{"formula": "BaPt2S3", "sg": "No. 92", "case": "holes", "xc": "HSE06+SOC", "highest power factor over relaxation time (300 K) [×10¹⁰ W/(m K² s)]": 7.2, "highest power factor over relaxation time (600 K) [×10¹⁰ W/(m K² s)]": 21, "highest power factor over relaxation time (900 K) [×10¹⁰ W/(m K² s)]": 32}
{"formula": "KClO4", "sg": "No. 62", "case": "electrons", "xc": "r²SCAN+SOC", "highest power factor over relaxation time (300 K) [×10¹⁰ W/(m K² s)]": 3.2, "highest power factor over relaxation time (600 K) [×10¹⁰ W/(m K² s)]": 8.8, "highest power factor over relaxation time (900 K) [×10¹⁰ W/(m K² s)]": 16}
{"formula": "Ag2GeTe3", "sg": "Cmc21", "case": "holes", "xc": "HSE06+SOC", "highest power factor over relaxation time (300 K) [×10¹⁰ W/(m K² s)]": 3.9, "highest power factor over relaxation time (600 K) [×10¹⁰ W/(m K² s)]": 13, "highest power factor over relaxation time (900 K) [×10¹⁰ W/(m K² s)]": 23}
{"formula": "Nb2FePdSn2", "sg": "No. 122", "case": "electrons", "xc": "r²SCAN+SOC", "remark": "The undoped crystal's own electrons and holes change the coefficient by 10 μV/K or more up to 10¹⁸ per cm³ at 600 K and up to 10¹⁹ at 900 K, and the second set's often at heavier doping and lower temperature too. Those values hang on the gap, and on giving electrons and holes the same relaxation time. HSE06 gives these bands a gap of 0.81 eV", "highest power factor over relaxation time (300 K) [×10¹⁰ W/(m K² s)]": 13, "highest power factor over relaxation time (600 K) [×10¹⁰ W/(m K² s)]": 35, "highest power factor over relaxation time (900 K) [×10¹⁰ W/(m K² s)]": 52}
{"formula": "BaGa4O7", "sg": "No. 15", "case": "electrons", "xc": "HSE06+SOC", "highest power factor over relaxation time (300 K) [×10¹⁰ W/(m K² s)]": 2.6, "highest power factor over relaxation time (600 K) [×10¹⁰ W/(m K² s)]": 7.1, "highest power factor over relaxation time (900 K) [×10¹⁰ W/(m K² s)]": 13}
{"formula": "TeSe5", "sg": "No. 5", "case": "electrons", "xc": "HSE06+SOC", "highest power factor over relaxation time (300 K) [×10¹⁰ W/(m K² s)]": 8.4, "highest power factor over relaxation time (600 K) [×10¹⁰ W/(m K² s)]": 30, "highest power factor over relaxation time (900 K) [×10¹⁰ W/(m K² s)]": 53}
{"formula": "Ba3(BO3)As", "sg": "No. 194", "case": "holes", "xc": "HSE06+SOC", "highest power factor over relaxation time (300 K) [×10¹⁰ W/(m K² s)]": 25, "highest power factor over relaxation time (600 K) [×10¹⁰ W/(m K² s)]": 40}
{"formula": "Y2SnSe4", "sg": "No. 12", "case": "holes", "xc": "r²SCAN+SOC", "remark": "The undoped crystal's own electrons and holes change the coefficient by 10 μV/K or more up to 10¹⁸ per cm³ at 900 K, and the second set's often at heavier doping and lower temperature too. Those values hang on the gap, and on giving electrons and holes the same relaxation time. r2SCAN usually makes a gap too narrow. HSE06 gives these bands a gap of 1.20 eV", "highest power factor over relaxation time (300 K) [×10¹⁰ W/(m K² s)]": 3.6, "highest power factor over relaxation time (600 K) [×10¹⁰ W/(m K² s)]": 11, "highest power factor over relaxation time (900 K) [×10¹⁰ W/(m K² s)]": 21}
{"formula": "MgSnAsP", "sg": "No. 24", "case": "electrons", "xc": "HSE06+SOC", "highest power factor over relaxation time (300 K) [×10¹⁰ W/(m K² s)]": 15, "highest power factor over relaxation time (600 K) [×10¹⁰ W/(m K² s)]": 50, "highest power factor over relaxation time (900 K) [×10¹⁰ W/(m K² s)]": 86}
{"formula": "DyCdGa", "sg": "No. 189", "case": "holes", "xc": "HSE06 hybrid DFT", "highest power factor over relaxation time (300 K) [×10¹⁰ W/(m K² s)]": 2.4, "highest power factor over relaxation time (600 K) [×10¹⁰ W/(m K² s)]": 4.6, "highest power factor over relaxation time (900 K) [×10¹⁰ W/(m K² s)]": 7.1}
{"formula": "SrHBr", "sg": "P4/nmm", "case": "electrons", "xc": "HSE06+SOC", "highest power factor over relaxation time (with a coefficient of at least 100 microvolt per K, 300 K) [×10¹⁰ W/(m K² s)]": 3.2, "highest power factor over relaxation time (with a coefficient of at least 100 microvolt per K, 600 K) [×10¹⁰ W/(m K² s)]": 11, "highest power factor over relaxation time (with a coefficient of at least 100 microvolt per K, 900 K) [×10¹⁰ W/(m K² s)]": 37}
{"formula": "GeSeS", "sg": "No. 14", "case": "electrons", "xc": "r²SCAN+SOC", "highest power factor over relaxation time (300 K) [×10¹⁰ W/(m K² s)]": 6.9, "highest power factor over relaxation time (600 K) [×10¹⁰ W/(m K² s)]": 18, "highest power factor over relaxation time (900 K) [×10¹⁰ W/(m K² s)]": 31}
{"formula": "ZnIn2SnAs4", "sg": "I-42m", "case": "holes", "xc": "HSE06+SOC", "highest power factor over relaxation time (300 K) [×10¹⁰ W/(m K² s)]": 7.4, "highest power factor over relaxation time (600 K) [×10¹⁰ W/(m K² s)]": 27, "highest power factor over relaxation time (900 K) [×10¹⁰ W/(m K² s)]": 54}
{"formula": "TaTe4", "sg": "No. 124", "case": "electrons", "xc": "r²SCAN+SOC", "remark": "The undoped crystal's own electrons and holes change the coefficient by 10 μV/K or more up to 10²¹ per cm³ at 300 K, up to 10²¹ at 600 K and up to 10²¹ at 900 K, and the second set's often at heavier doping and lower temperature too. Those values hang on the overlap, and on giving electrons and holes the same relaxation time. r2SCAN can close a real gap. HSE06 gives these bands no gap", "highest power factor over relaxation time (300 K) [×10¹⁰ W/(m K² s)]": 0.48, "highest power factor over relaxation time (600 K) [×10¹⁰ W/(m K² s)]": 1.3, "highest power factor over relaxation time (900 K) [×10¹⁰ W/(m K² s)]": 1.8}
{"formula": "Ga4SnSb2Se", "sg": "No. 121", "case": "holes", "xc": "r²SCAN+SOC", "remark": "The undoped crystal's own electrons and holes change the coefficient by 10 μV/K or more up to 10¹⁹ per cm³ at 600 K and up to 10¹⁹ at 900 K, and the second set's often at heavier doping and lower temperature too. Those values, of which some even have their sign reversed, hang on the gap, and on giving electrons and holes the same relaxation time. r2SCAN usually makes a gap too narrow. HSE06 gives these bands a gap of 0.59 eV", "highest power factor over relaxation time (with a coefficient of at least 100 microvolt per K, 300 K) [×10¹⁰ W/(m K² s)]": 5.0, "highest power factor over relaxation time (with a coefficient of at least 100 microvolt per K, 600 K) [×10¹⁰ W/(m K² s)]": 23}
{"formula": "Y2MgZrO6", "sg": "No. 14", "case": "electrons", "xc": "HSE06+SOC", "highest power factor over relaxation time (300 K) [×10¹⁰ W/(m K² s)]": 4.5, "highest power factor over relaxation time (600 K) [×10¹⁰ W/(m K² s)]": 10, "highest power factor over relaxation time (900 K) [×10¹⁰ W/(m K² s)]": 15}
{"formula": "Al2Se3", "sg": "Cc", "case": "electrons", "xc": "HSE06+SOC", "highest power factor over relaxation time (300 K) [×10¹⁰ W/(m K² s)]": 15, "highest power factor over relaxation time (600 K) [×10¹⁰ W/(m K² s)]": 38, "highest power factor over relaxation time (900 K) [×10¹⁰ W/(m K² s)]": 58}
{"formula": "Sr2Ca(AsO4)2", "sg": "No. 166", "case": "holes", "xc": "HSE06+SOC", "highest power factor over relaxation time (300 K) [×10¹⁰ W/(m K² s)]": 16, "highest power factor over relaxation time (600 K) [×10¹⁰ W/(m K² s)]": 29, "highest power factor over relaxation time (900 K) [×10¹⁰ W/(m K² s)]": 33}
{"formula": "Ca2NbO3N", "sg": "No. 36", "case": "holes", "xc": "r²SCAN+SOC", "remark": "The holes are so heavy that they may hop rather than move in bands, which the calculation assumes", "highest power factor over relaxation time (300 K) [×10¹⁰ W/(m K² s)]": 20, "highest power factor over relaxation time (600 K) [×10¹⁰ W/(m K² s)]": 30, "highest power factor over relaxation time (900 K) [×10¹⁰ W/(m K² s)]": 30}
{"formula": "romarchite (SnO)", "case": "electrons", "xc": "r²SCAN+SOC", "remark": "The undoped crystal's own electrons and holes change the coefficient by 10 μV/K or more up to 10¹⁹ per cm³ at 300 K, up to 10¹⁹ at 600 K and up to 10²⁰ at 900 K, and the second set's often at heavier doping and lower temperature too. Those values hang on the gap, and on giving electrons and holes the same relaxation time. r2SCAN usually makes a gap too narrow. HSE06 gives these bands a gap of 0.27 eV", "highest power factor over relaxation time (300 K) [×10¹⁰ W/(m K² s)]": 4.7, "highest power factor over relaxation time (600 K) [×10¹⁰ W/(m K² s)]": 13, "highest power factor over relaxation time (900 K) [×10¹⁰ W/(m K² s)]": 22}
{"formula": "Be4Te3Se", "sg": "No. 115", "case": "electrons", "xc": "r²SCAN+SOC", "highest power factor over relaxation time (300 K) [×10¹⁰ W/(m K² s)]": 6.7, "highest power factor over relaxation time (600 K) [×10¹⁰ W/(m K² s)]": 22, "highest power factor over relaxation time (900 K) [×10¹⁰ W/(m K² s)]": 44}
{"formula": "YZnF5", "sg": "C2/c", "case": "electrons", "xc": "r²SCAN+SOC", "highest power factor over relaxation time (300 K) [×10¹⁰ W/(m K² s)]": 3.2, "highest power factor over relaxation time (600 K) [×10¹⁰ W/(m K² s)]": 8.9, "highest power factor over relaxation time (900 K) [×10¹⁰ W/(m K² s)]": 16}
{"formula": "Ca4P2Se", "sg": "No. 227", "case": "electrons", "xc": "HSE06+SOC", "highest power factor over relaxation time (300 K) [×10¹⁰ W/(m K² s)]": 2.6, "highest power factor over relaxation time (600 K) [×10¹⁰ W/(m K² s)]": 7.1, "highest power factor over relaxation time (900 K) [×10¹⁰ W/(m K² s)]": 13}
{"formula": "SrCu2O4", "sg": "No. 88", "case": "holes", "xc": "r²SCAN+SOC", "remark": "The undoped crystal's own electrons and holes change the coefficient by 10 μV/K or more up to 10¹⁸ per cm³ at 600 K and up to 10¹⁹ at 900 K, and the second set's often at heavier doping and lower temperature too. Those values, of which some even have their sign reversed, hang on the gap, and on giving electrons and holes the same relaxation time. r2SCAN usually makes a gap too narrow. HSE06 gives these bands a gap of 2.30 eV; The holes are so heavy that they may hop rather than move in bands, which the calculation assumes", "highest power factor over relaxation time (300 K) [×10¹⁰ W/(m K² s)]": 15, "highest power factor over relaxation time (600 K) [×10¹⁰ W/(m K² s)]": 19, "highest power factor over relaxation time (900 K) [×10¹⁰ W/(m K² s)]": 20}
{"formula": "BiTaO4", "sg": "Pnc2", "case": "electrons", "xc": "HSE06+SOC", "highest power factor over relaxation time (300 K) [×10¹⁰ W/(m K² s)]": 15, "highest power factor over relaxation time (600 K) [×10¹⁰ W/(m K² s)]": 28, "highest power factor over relaxation time (900 K) [×10¹⁰ W/(m K² s)]": 35}
{"formula": "ScVO4", "sg": "Cmcm", "case": "holes", "xc": "r²SCAN+SOC", "highest power factor over relaxation time (300 K) [×10¹⁰ W/(m K² s)]": 22, "highest power factor over relaxation time (600 K) [×10¹⁰ W/(m K² s)]": 40, "highest power factor over relaxation time (900 K) [×10¹⁰ W/(m K² s)]": 49}
{"formula": "BiMg2AlO6", "sg": "No. 146", "case": "holes", "xc": "r²SCAN+SOC", "highest power factor over relaxation time (300 K) [×10¹⁰ W/(m K² s)]": 21, "highest power factor over relaxation time (600 K) [×10¹⁰ W/(m K² s)]": 36, "highest power factor over relaxation time (900 K) [×10¹⁰ W/(m K² s)]": 38}
{"formula": "Bi2MgS4", "sg": "No. 12", "case": "holes", "xc": "HSE06+SOC", "highest power factor over relaxation time (300 K) [×10¹⁰ W/(m K² s)]": 8.0, "highest power factor over relaxation time (600 K) [×10¹⁰ W/(m K² s)]": 14, "highest power factor over relaxation time (900 K) [×10¹⁰ W/(m K² s)]": 21}
{"formula": "ZnInAsSe", "sg": "No. 160", "case": "holes", "xc": "r²SCAN+SOC", "remark": "The undoped crystal's own electrons and holes change the coefficient by 10 μV/K or more up to 10¹⁹ per cm³ at 900 K, and the second set's often at heavier doping and lower temperature too. Those values hang on the gap, and on giving electrons and holes the same relaxation time. r2SCAN usually makes a gap too narrow. HSE06 gives these bands a gap of 0.90 eV", "highest power factor over relaxation time (300 K) [×10¹⁰ W/(m K² s)]": 5.4, "highest power factor over relaxation time (600 K) [×10¹⁰ W/(m K² s)]": 17, "highest power factor over relaxation time (900 K) [×10¹⁰ W/(m K² s)]": 33}
{"formula": "BaP8", "sg": "P-1", "case": "holes", "xc": "HSE06+SOC", "highest power factor over relaxation time (300 K) [×10¹⁰ W/(m K² s)]": 8.8, "highest power factor over relaxation time (600 K) [×10¹⁰ W/(m K² s)]": 18, "highest power factor over relaxation time (900 K) [×10¹⁰ W/(m K² s)]": 22}
{"formula": "rhombohedral Bi2Se3", "sg": "No. 166", "case": "holes", "xc": "HSE06+SOC", "highest power factor over relaxation time (300 K) [×10¹⁰ W/(m K² s)]": 17, "highest power factor over relaxation time (600 K) [×10¹⁰ W/(m K² s)]": 38, "highest power factor over relaxation time (900 K) [×10¹⁰ W/(m K² s)]": 67}
{"formula": "LaMg3Sb3", "sg": "No. 148", "case": "holes", "xc": "HSE06+SOC", "highest power factor over relaxation time (with a coefficient of at least 100 microvolt per K, 300 K) [×10¹⁰ W/(m K² s)]": 2.6, "highest power factor over relaxation time (with a coefficient of at least 100 microvolt per K, 600 K) [×10¹⁰ W/(m K² s)]": 11}